Computed values

1. Ni2SiAs (space group No. 61): r2SCAN meta-GGA plasma energy 3.08 eV, Fermi velocity vF (rms) 3.66 ×10⁵ m/s, product of resistivity and mean free path 20.7 ×10⁻¹⁶ Ω m², lowest free-carrier plasma energy 2.32 eV, ħω_p (max) 3.51 eV, ρλ product along the best axis 16.1 ×10⁻¹⁶ Ω m²
2. CoAl3 (space group No. 12): r2SCAN meta-GGA Re(ε) at 633 nm 15, ε2 at 633 nm 20
3. CoTi2WN5 (space group No. 8): HSE06 hybrid DFT (remark: the magnetic order is undecided) magnetization M 0.0 μ_B/atom
4. FrAg4Br5 (space group No. 71): PBEsol+SOC (remark: doubtful: it includes the strain energy of another functional's geometry) ΔHf -0.6 eV atom⁻¹
5. Cr2GeTe6 (space group No. 162): r2SCAN+rVV10 product of resistivity and electron mean free path along the least favourable axis 33.6 ×10⁻¹⁶ Ω m²
6. YCuOTe (space group No. 129): r2SCAN meta-GGA conduction-band effective mass 1.10 m_0
7. zirconium monosulfide (space group No. 109): r2SCAN shifted to the HSE06 gap zero-frequency electronic refractive index 5.25, high-frequency dielectric constant ε∞ 27.5, n at 589 nm 3.28, Δn (long-wavelength limit) 0.869, optical anisotropy Δn (589 nm) 0.663, optical absorption edge at 1 μm⁻¹ (direct transitions only) 0.45 eV
8. TiSi2C3 (space group No. 156): DFT (PBEsol) hole eff. mass (directional harmonic avg.) 0.744 m_0, shear modulus (VRH average) 80.48 GPa, E_Hill 212.9 GPa, elastic stiffness c11 390.4 GPa, elastic stiffness c12 113.9 GPa
9. C9H7AgBF4N7 (space group P21/m), (001) surface, ending in 2 F over B, from the bulk band edges: HSE06 hybrid DFT CBM depth below vacuum 4.0 eV
10. Al4SbAs3 (space group No. 215), T = 300 K: r2SCAN+rVV10 lattice thermal conductivity (kL) 53 W/m·K, isotope-pure lattice thermal conductivity (LTC) 54 W/m·K, lattice thermal conductivity κL for 100 nm grains 16 W/m·K, phonon thermal diffusivity 35 mm²/s, isochoric heat capacity Cv 1.52 MJ/(m³ K), anharmonic linewidth/frequency (heat-capacity-weighted, %) 0.25
11. Hf3Te2 (space group No. 139): rVV10 (remark: without LO-TO splitting) ω_max(Γ) 163 cm^-1
12. RuOF (space group No. 92): r2SCAN meta-GGA plasma energy 0.27 eV, Fermi velocity vF (rms) 1.68 ×10⁵ m/s, lowest free-carrier plasma energy 0.23 eV, ħω_p (max) 0.32 eV